Calculated properties

With r2SCAN, we obtain for Rb2Pd3S4 (Fmmm) a total spin moment of 0.00 μB/formula unit.
Calculations on Pb2MnI6 (P-31m) with LDA (remark: other calculations of this phase find no net moment) yield a total magnetic moment of 5.00 μB per formula unit.
With rev-vdW-DF2, we obtain for NbTe2 (R-3c) a total spin moment of 0.00 μB/formula unit.
With r²SCAN+U+rVV10, we obtain for FeSeF7 (C2) a total magnetic moment per formula unit of 0.00 μB.
With r2SCAN, we obtain for Heusler Ru2TiAl (Fm-3m) a net magnetic moment of 0.00 μB per formula unit.
With r²SCAN+U+rVV10, we obtain for CsMn2PdBr8 (P-1) a net magnetic moment per formula unit of 0.00 μB.
With r²SCAN+rVV10, we obtain for BiAl4Se5 (P1) a magnetic moment per formula unit of 0.00 μB.
With HSE06, we obtain for PrBi2O4Br (P4/mmm) (remark: 4f moments left out) a magnetic moment per formula unit of 0.00 μB.